When In2Ga5P3As4 (space group R3m) is calculated with DFT (PBEsol), the calculated smallest direct gap is 0.489 eV.
We ran r2SCAN+U on Ta2MoO6 (space group P42/mnm) and found that its hole mass (in the ab plane) is 1.2 m_e and its hole mass (along c) is 9.2 m_e.
We ran r2SCAN meta-GGA on Ca7NbSi4O17F (space group Pc) and found that its hole Frohlich coupling is 12.0 and its mean longitudinal polar phonon is 58 meV.
We ran r2SCAN meta-GGA on CePt4In (space group F-43m) and found that its wavelength (dip in reflectance) is 670 nm and its reflectance (dip in reflectance) is 51 %.
When Y2SiTe (space group R-3m) is calculated with r2SCAN+rVV10, the unscreened plasma energy of free electrons is 1.92 eV, the least unscreened plasma energy over polarisations is 1.74 eV, the lowest plasmon is 15.22 eV, the sunlight absorbed by an opaque piece is 61 %, the daylight through a 10 nm film is 41 % and the width of hyperbolic range is 0.00 eV.
We ran r2SCAN+rVV10 on GeSe (space group R-3m) and found that its electron mass (in the ab plane) is 0.24 m_e and its electron mass (along c) is 0.43 m_e.
We ran r2SCAN+rVV10 shifted to the HSE06 gap on C6H10Cl4N2Pt (space group P21/c) and found that its refractive index at long wavelengths is 1.81, its electronic permittivity is 3.27, its refractive index at 589 nm is 1.86, its birefringence at long wavelengths is 0.048, its birefringence at 589 nm is 0.073 and its Abbe number is 21.
When AgTlGeF6 (space group P312) is calculated with HSE06+BSE, the binding energy of the lowest direct exciton is 2.460 eV and the refractive index at 589 nm with excitons is 1.659.
When LuNbO4 (space group P4/nbm) is calculated with DD-RSH-CAM, the calculated smallest direct gap is 6.400 eV.
We ran r2SCAN meta-GGA on Ti5Ta2Nb4 (space group C2/m) and found that its calculated band gap with spin-orbit coupling is 0.00 eV.
We ran DFT (PBEsol) on V2CrMoPt8 (space group Fmmm) (remark: not the ground state) and found that its volume is 14 Å³/atom.
When LuIr3B2 (space group P6/mmm) is calculated with r2SCAN with spin–orbit coupling (remark: The undoped crystal's own electrons and holes change the coefficient by 10 μV/K or more up to 10²¹ per cm³ at 300 K, up to 10²¹ at 600 K and up to 10²¹ at 900 K, and the second set's often at heavier doping and lower temperature too. Those values, of which some even have their sign reversed, hang on the overlap, and on giving electrons and holes the same relaxation time. r2SCAN can close a real gap), the undoped carriers of each sign (300 K) is 2.4e+21 per cm³, the undoped carriers of each sign (600 K) is 2.5e+21 per cm³ and the undoped carriers of each sign (900 K) is 2.7e+21 per cm³.
When Zn2Mn(AsO4)2 (space group P-1) is calculated with r2SCAN+U, the largest spin moment within a sphere is 4.14 μB.
When TiMo2AlC2 (space group P63/mmc) is calculated with HSE06 hybrid DFT, the lowest optical phonon at the zone centre (negative if imaginary) is 71.24 cm⁻¹.
When cobalt mononitride (space group F-43m) is calculated with MACE-MPA-0 (machine-learned potential), the volume is 10 Å³/atom.
We ran r2SCAN meta-GGA on Li2CaPbCl6 (space group R3) (+3% uniaxial strain along [0001]) and found that its energy relative to the unstrained cell is 1.462 meV/atom and its uniaxial stress, positive in tension is 0.743 GPa.
When AgGa (space group Pnma) is calculated with r2SCAN meta-GGA, the elastic constant (C44) is 43.1 GPa, the elastic constant (C55) is 11.1 GPa and the elastic constant (C66) is 35.3 GPa.
When As on the Ga site (As_{Ga}) in gallium-oxygen glass (40 at.% Ga and 60 at.% O) (avg. over sites) is calculated with HSE06 hybrid DFT (remark: this method missed its lab check; a learned potential made the glass), the vertical level above valence band (charge -1 to 0) is 2.65 eV and the vertical level below conduction band (charge -1 to 0) is 1.11 eV.
When Gd11Y5O24 (space group C2) is calculated with r2SCAN meta-GGA, the vibrational free energy (50 K) is 55 meV/atom, the vibrational free energy (100 K) is 53 meV/atom, the vibrational free energy (200 K) is 43 meV/atom, the vibrational free energy (298 K) is 24 meV/atom, the vibrational free energy (600 K) is -72 meV/atom and the vibrational free energy (1000 K) is -257 meV/atom.
When BaAg6O4 (space group Pnna) is calculated with r2SCAN meta-GGA, the mean Bader charge (Ag) is 0.46 e, the mean Bader charge (Ba) is 1.57 e and the mean Bader charge (O) is -1.09 e.
We ran r2SCAN+U on MgCoCr4O8 (space group F-43m) (T = 300 K) and found that its frequency below which heat is carried in 100 nm grains (50%) is 119 cm-1 and its frequency below which heat is carried in 100 nm grains (90%) is 289 cm-1.
When Nb4Mo3Cr (space group P4/mmm) is calculated with r2SCAN meta-GGA, the mean Bader charge (Nb) is 0.52 e, the mean Bader charge (Mo) is -0.59 e and the mean Bader charge (Cr) is -0.30 e.
We ran r2SCAN meta-GGA on Y(SeO4)F (space group C2/m) and found that its electron mass (along b) is 0.64 m_e, its electron mass (at 5° from [101]) is 1.4 m_e and its electron mass (at 21° from c) is 1.8 m_e.
We ran r2SCAN meta-GGA on Fe4Pd2Pt3 (space group C2/m) and found that its formation energy is -0.2 eV/atom.
When LaAu4In2 (space group I4/mmm) is calculated with r2SCAN meta-GGA, the states at Fermi level with spin-orbit coupling is 0.29 per eV per atom.
When the interface between Pt(001) and Pt2Si(100) (ThH2 type) is calculated with r2SCAN+rVV10, the work of separation is 3.85 J/m², the work of adhesion (at most twice the metal's surface energy) is 3.85 J/m², the contact angle is 57 degrees and the spacing is 1.95 Å.
We ran r2SCAN meta-GGA on Ba2SrGe2 (space group P4/mbm) and found that its largest atomic moment is 0.05 μB, its magnetisation is 0.00 T, its size of the spin polarisation at Fermi level is 0.00 % and its lead of parallel spins over the best other order is -9 meV per magnetic atom.
When gadolinium ditelluride (space group P4/nmm) is calculated with HSE06 hybrid DFT, the calculated band gap is 0.0 eV.
When zirconium nickel tin (space group P63mc) is calculated with DFT (PBEsol), the bulk modulus is 128 GPa.
We ran BLYP on Zr2VMo2 (space group R-3m) and found that its density of states within about 0.2 eV of the Fermi level is 1.258 states/eV per atom.
We ran r2SCAN meta-GGA on HfTiP2 (space group P63mc) and found that its colour CIELAB (L*) is 75, its colour CIELAB (a*) is 2, its colour CIELAB (b*) is 5 and its colour CIELAB (C*) is 5.
We ran r2SCAN+U on Li2CoMn(PO4)2 (space group P21/m) and found that its electron density of states mass is 16 m_e, its effective density of conduction states at 300 K is 1.6e+21 per cm³, its distance to the next conduction band of its spin is 0.44 eV, its hole mass is 26 m_e, its hole density of states mass is 14 m_e and its effective density of valence states at 300 K is 1.3e+21 per cm³.